Calculated properties

- ZrW2O8 in P-3m1, holes: HSE06 with spin–orbit coupling S at carrier concentration 1e+18 cm⁻³ and T = 300 K 787 uV/K, S at carrier concentration 1e+19 cm⁻³ and T = 300 K 589 uV/K, S at carrier concentration 1e+20 cm⁻³ and T = 300 K 391 uV/K, S at carrier concentration 1e+21 cm⁻³ and T = 300 K 196 uV/K
- BaSr2Ca5 in Pbam: DFT (r2SCAN) magnetisation μ0M 0.002 T, degree of spin polarisation at the Fermi energy 2 %
- Bi3Se4 in R-3m, at 1 GPa: r2SCAN+D3(BJ) relative change in volume ΔV/V0 -2.788 %
- HfFe4Pd in F-43m: DFT (r2SCAN) net spin moment 1.60 μB/atom
- Hf4AuIn3 in I4/mmm: DFT (r2SCAN) ΔEf -0.30 eV per atom
- In2Te2S in Imm2, holes: HSE06 with spin–orbit coupling S at carrier concentration 1e+18 cm⁻³ and T = 300 K 398 uV/K, S at carrier concentration 1e+19 cm⁻³ and T = 300 K 214 uV/K, S at carrier concentration 1e+20 cm⁻³ and T = 300 K 98 uV/K, S at carrier concentration 1e+21 cm⁻³ and T = 300 K 48 uV/K
- Lu3Ru2Ge3 in Cmcm: DFT (r2SCAN) reflectance at 450 nm 44 %, reflectance at 550 nm 43 %, reflectance at 633 nm 46 %, reflectance at 650 nm 47 %
- Sc4TiN4 in I4/m, substitutional W impurity at the Sc site (WSc), 1 in 16: BEEF-vdW (remark: doubtful: it includes the strain energy of another functional's geometry) ΔE_sub 2.73 eV
- TaNbNi2Al4 in Cm, (010) surface, 7.5 Å film: DFT (r2SCAN) work function Φ 4.21 eV
- TlCrO2Cl2 in Pmm2, spins alternating (001) planes: rVV10 largest atomic spin magnetic moment 2.522 μB, energy difference ΔE relative to the ferromagnetically initialised solution -0.58 meV per Cr atom
- CaAgSb in P21/m: r2SCAN+rVV10 Ag 4d orbital occupancy per atom 9.9, centre of gravity of the occupied Ag 4d states with respect to the top of the valence band -5.45 eV, Sb 5s orbital occupancy per atom 1.7, centre of gravity of the occupied Sb 5s states with respect to the top of the valence band -10.03 eV, Sb 5p orbital occupancy per atom 4.6, centre of gravity of the occupied Sb 5p states with respect to the top of the valence band -2.98 eV
- C6H16N6NiS2 in P-1: r2SCAN+rVV10 bulk modulus divided by modulus of rigidity 1.84, longitudinal wave velocity 3.97 km/s, transverse acoustic velocity 2.23 km/s, mean sound speed 2.48 km/s, Debye temperature θD 354 K, κph,min 1.1 W m⁻¹ K⁻¹
- SrMgZnF6 in P-31c, at 300 K: DFT (r2SCAN) 50% thermal conductivity accumulation frequency 55 1/cm, 90% thermal conductivity accumulation frequency 133 1/cm
- C22H19CuN3O5S in P1: r2SCAN+rVV10 shifted to the HSE06 gap long-wavelength refractive index 1.80, electronic contribution to the dielectric constant 3.24, real part of the complex refractive index at 589 nm 1.85, static electronic birefringence 0.332, optical anisotropy Δn (589 nm) 0.384, Abbe number (νd) 20
- Ba2SrGe in Cmcm: r2SCAN+rVV10 layer thickness between outermost atomic planes 4.01 Å, stacking period per layer in the parent crystal 7.32 Å, distance of closest approach between atoms of different layers 4.54 Å
- TiNAt in Pmmn, on the lattice of HfNAt: B3PW91 calculated band gap Eg 0.53 eV
- Ta3WN4 in P-6m2: DFT (r2SCAN) Fermi velocity (RMS average) 4.51 10⁵ m/s, plasma frequency along the a axis 4.47 eV, plasma frequency ωp along b 4.47 eV, unscreened plasma frequency along c 4.16 eV
- LaGaOTe2 in Pca2_1: hybrid DFT (HSE06) volume 25.4 Å³/atom
- Bi1.8As0.2Te3 in R-3m, random alloy: hybrid DFT (HSE06) gap from the valence-band maximum to the conduction-band edge at zone-boundary k = (0.5, 0, 0.5) 1.14 eV, band gap from the valence band maximum to the conduction band edge near k = (0.13, 0.13, 0) 1.22 eV
- BaTm2ZnO5 in Pnma: DFT (r2SCAN) mean force-constant self-term for Ba 105 N/m, mean force-constant self-term for Tm 249 N/m, mean force-constant self-term for Zn 187 N/m, mean force-constant self-term for O 156 N/m
- MgHgSi2As4 in I-4, electrons: HSE06 with spin–orbit coupling maximum S²σ/τ at 300 K 4.3 ×10¹⁰ W/(m K² s), maximum S²σ/τ at 600 K 19 ×10¹⁰ W/(m K² s), maximum S²σ/τ at 900 K 43 ×10¹⁰ W/(m K² s)
- Cu5Hg in Cmmm: MACE-MPA-0 (machine-learned potential) lowest Γ-point phonon frequency excluding acoustic modes (imaginary reported as negative) 79.74 1/cm
- La5Bi2O6 in I4/mmm: DFT (r2SCAN) lowest of the three principal plasma energies 0.03 eV, second-largest principal plasma energy ħω_p as a fraction of the largest 1, solar absorptance of a flat surface 55 %, visible light transmission (VLT) at 10 nm film thickness 94 %, plasmonic quality factor −ε1/ε2 at 633 nm 0.00, R(633 nm) 36 %
- NbRhGa in P-6m2: DFT (r2SCAN) σ_abs/V for a small spherical nanoparticle in water at λ = 400–700 nm 11 μm²/μm³, σ_abs/V for a small spherical nanoparticle in water at λ = 700–1350 nm 3.5 μm²/μm³
- rhombohedral LaAlO3, Al vacancy (VAl): hybrid DFT (HSE06) spin magnetic moment in the 0 charge state 1 μB, spin magnetic moment in the -3 charge state 0 μB
- Ta5Mo4 in I4/mmm, (100) surface, 14.5 Å film: hybrid DFT (HSE06) calculated band gap Eg 0.00 eV
- TaMnSe5 in P2_1/m, spins alternating (010) planes: BEEF-vdW volume 23.7 Å³/atom
- Li2Te(111)/AlGaAs2(100) [zincblende (110)]: r2SCAN+rVV10 work per unit area to separate the interface into two free surfaces 0.43 J/m², smallest cross-interface atomic separation 2.47 Å, interfacial dipole energy -1.48 eV
- Cs2ZrSb2 in Ibam: r2SCAN+rVV10 Cs 5p orbital occupancy per atom 6.0, centre of gravity of the occupied Cs 5p states with respect to the top of the valence band -9.59 eV, Zr 4d orbital occupancy per atom 2.8, centre of gravity of the occupied Zr 4d states with respect to the top of the valence band -1.73 eV, Sb 5s orbital occupancy per atom 1.7, centre of gravity of the occupied Sb 5s states with respect to the top of the valence band -8.40 eV
- orthorhombic Cd2SnO4: r2SCAN+rVV10 (remark: doubtful: it includes the strain energy of another functional's geometry) ΔEf -1.66 eV per atom
- LuAc2SbO7 in Imma: DFT (r2SCAN) principal EFG component Vzz at the Lu site -17.9 ×10²¹ V/m², (Vxx − Vyy)/Vzz at the Lu site 0.82, modulus of the lutetium nuclear quadrupole coupling e²Qq/h 1507 MHz, highest Lu NQR frequency 300 MHz, principal EFG component Vzz at the Sb site 12.6 ×10²¹ V/m², (Vxx − Vyy)/Vzz at the Sb site 0.21
- BeCd3Se4 in I-42m: GW (G0W0 from HSE06) calculated min. direct gap 2.390 eV